Calculated properties

At the PBEsol level, a neutral C interstitial in MgPd2Cu [P4/mmm] (32-atom cell, from the pure elements) shows a formation energy of 1.46 eV.
At the rVV10 level, Re$_3$TiS$_5$Te$_3$ [P3m1, no. 156] shows a lowest optical phonon at the zone centre (negative if imaginary) of 14.57 cm⁻¹.
At the HSE06 + SOC level, conduction electrons in In$_4$IrBa [Pmma, no. 51] shows a Seebeck coefficient at 300 K (doping 1e+18 per cm³) of 5 μV/K, a Seebeck coefficient at 300 K (doping 1e+19 per cm³) of 5 μV/K, a Seebeck coefficient at 300 K (doping 1e+20 per cm³) of 5 μV/K and a Seebeck coefficient at 300 K (doping 1e+21 per cm³) of 4 μV/K.
According to r2SCAN+rVV10 with HSE06 band edges, Pna21 BeSiN2(100) on P42/mnm TiO2(100) has a valence offset (film less substrate) of 0.36 eV and a conduction offset (film less substrate) of 3.49 eV.